Calculated properties

According to DFT-r2SCAN, ThCu4Al8 (space group I4/mmm) has a zz component of the Th electric-field-gradient tensor in its principal axis system of 5.14 ×10²¹ V/m², an asymmetry parameter of the electric field gradient at Th of 0.00, a Th quadrupolar coupling magnitude of 387 MHz, a highest zero-field quadrupole resonance frequency of the Th nuclei of 116 MHz, a zz component of the Cu electric-field-gradient tensor in its principal axis system of -2.08 ×10²¹ V/m² and an asymmetry parameter of the electric field gradient at Cu of 0.76.

According to DFT-r2SCAN, BaMnRuAs2 (space group I-4m2, #119) has a zz component of the Ba electric-field-gradient tensor in its principal axis system of -8.33 ×10²¹ V/m², an asymmetry parameter of the electric field gradient at Ba of 0.00, a Ba quadrupolar coupling magnitude of 47.5 MHz, a highest zero-field quadrupole resonance frequency of the Ba nuclei of 23.8 MHz, a zz component of the Mn electric-field-gradient tensor in its principal axis system of 3.77 ×10²¹ V/m² and an asymmetry parameter of the electric field gradient at Mn of 0.00.

At the DFT-r2SCAN level, CaRh4B (space group P6/mmm) shows a zz component of the B electric-field-gradient tensor in its principal axis system of -0.41 ×10²¹ V/m², an asymmetry parameter of the electric field gradient at B of 0.00, a B quadrupolar coupling magnitude of 0.401 MHz and a highest zero-field quadrupole resonance frequency of the B nuclei of 0.201 MHz.

At the DFT-r2SCAN level, MgIr6Ga5 (space group Cmmm) shows a zz component of the Mg electric-field-gradient tensor in its principal axis system of 0.08 ×10²¹ V/m², a Mg quadrupolar coupling magnitude of 0.373 MHz and a highest zero-field quadrupole resonance frequency of the Mg nuclei of 0.112 MHz.

According to r2SCAN+U+rVV10, FeZrCl6 (space group C2/c, #15) has a zz component of the Fe electric-field-gradient tensor in its principal axis system of 19.9 ×10²¹ V/m², an asymmetry parameter of the electric field gradient at Fe of 0.09, a zz component of the Zr electric-field-gradient tensor in its principal axis system of 0.91 ×10²¹ V/m², an asymmetry parameter of the electric field gradient at Zr of 0.08, a Zr quadrupolar coupling magnitude of 3.87 MHz and a highest zero-field quadrupole resonance frequency of the Zr nuclei of 1.16 MHz.

According to DFT-r2SCAN, Y8CuGe5 (space group I-4) has a zz component of the Cu electric-field-gradient tensor in its principal axis system of -7.23 ×10²¹ V/m², an asymmetry parameter of the electric field gradient at Cu of 0.00, a Cu quadrupolar coupling magnitude of 38.4 MHz and a highest zero-field quadrupole resonance frequency of the Cu nuclei of 19.2 MHz.

According to DFT-r2SCAN, orthorhombic BaGeO3 has a zz component of the Ba electric-field-gradient tensor in its principal axis system of 9.04 ×10²¹ V/m², an asymmetry parameter of the electric field gradient at Ba of 0.89, a Ba quadrupolar coupling magnitude of 51.6 MHz, a highest zero-field quadrupole resonance frequency of the Ba nuclei of 29.0 MHz, a zz component of the Ge electric-field-gradient tensor in its principal axis system of -11.9 ×10²¹ V/m² and an asymmetry parameter of the electric field gradient at Ge of 0.83.

According to DFT-r2SCAN, Zr4Cr4MnFe3 (space group Amm2, #38) has a zz component of the Mn electric-field-gradient tensor in its principal axis system of -2.73 ×10²¹ V/m², an asymmetry parameter of the electric field gradient at Mn of 0.19, a Mn quadrupolar coupling magnitude of 21.8 MHz and a highest zero-field quadrupole resonance frequency of the Mn nuclei of 6.50 MHz.

At the DFT-r2SCAN level, NaCuTe (space group P4/nmm) shows a zz component of the Na electric-field-gradient tensor in its principal axis system of 0.055 ×10²¹ V/m², an asymmetry parameter of the electric field gradient at Na of 0.00, a Na quadrupolar coupling magnitude of 0.139 MHz, a highest zero-field quadrupole resonance frequency of the Na nuclei of 0.069 MHz, a zz component of the Cu electric-field-gradient tensor in its principal axis system of -0.40 ×10²¹ V/m² and an asymmetry parameter of the electric field gradient at Cu of 0.00.

At the r2SCAN+rVV10 level, CuMnIn2Se4 (space group I-42m, #121) shows a zz component of the Se electric-field-gradient tensor in its principal axis system of -11.7 ×10²¹ V/m² and an asymmetry parameter of the electric field gradient at Se of 0.89.

At the r2SCAN+rVV10 level, Cs3Pb2Cl9 (space group P-3m1, #164) shows a zz component of the Pb electric-field-gradient tensor in its principal axis system of -1.15 ×10²¹ V/m² and an asymmetry parameter of the electric field gradient at Pb of 0.00.

According to DFT-r2SCAN, Ta2Fe5AlB2 (space group P4/mbm) has a zz component of the Ta electric-field-gradient tensor in its principal axis system of 9.77 ×10²¹ V/m², an asymmetry parameter of the electric field gradient at Ta of 0.66, a Ta quadrupolar coupling magnitude of 749 MHz, a highest zero-field quadrupole resonance frequency of the Ta nuclei of 153 MHz, a zz component of the Al electric-field-gradient tensor in its principal axis system of 0.42 ×10²¹ V/m² and an asymmetry parameter of the electric field gradient at Al of 0.00.

At the r2SCAN+U+rVV10 level, alpha-MnCl2·4H2O shows a zz component of the Mn electric-field-gradient tensor in its principal axis system of 0.61 ×10²¹ V/m², an asymmetry parameter of the electric field gradient at Mn of 0.05, a Mn quadrupolar coupling magnitude of 4.90 MHz and a highest zero-field quadrupole resonance frequency of the Mn nuclei of 1.47 MHz.

According to DFT-r2SCAN, MgZn2MoN4 (space group I-42m, #121) has a zz component of the Mg electric-field-gradient tensor in its principal axis system of 1.29 ×10²¹ V/m², an asymmetry parameter of the electric field gradient at Mg of 0.00, a Mg quadrupolar coupling magnitude of 6.21 MHz, a highest zero-field quadrupole resonance frequency of the Mg nuclei of 1.86 MHz, a zz component of the Zn electric-field-gradient tensor in its principal axis system of -0.23 ×10²¹ V/m² and an asymmetry parameter of the electric field gradient at Zn of 0.00.

At the r2SCAN+U+rVV10 level, Cs2WCl4F2 (space group C2/m, #12) shows a zz component of the Cl electric-field-gradient tensor in its principal axis system of 12.7 ×10²¹ V/m², an asymmetry parameter of the electric field gradient at Cl of 0.11, a Cl quadrupolar coupling magnitude of 25.1 MHz, a highest zero-field quadrupole resonance frequency of the Cl nuclei of 12.6 MHz, a zz component of the F electric-field-gradient tensor in its principal axis system of 7.43 ×10²¹ V/m² and an asymmetry parameter of the electric field gradient at F of 0.76.

At the DFT-r2SCAN level, mückeite (BiCuNiS3) shows a zz component of the Bi electric-field-gradient tensor in its principal axis system of -33.4 ×10²¹ V/m², an asymmetry parameter of the electric field gradient at Bi of 0.74, a Bi quadrupolar coupling magnitude of 341 MHz, a highest zero-field quadrupole resonance frequency of the Bi nuclei of 54.3 MHz, a zz component of the Cu electric-field-gradient tensor in its principal axis system of 2.12 ×10²¹ V/m² and an asymmetry parameter of the electric field gradient at Cu of 0.20.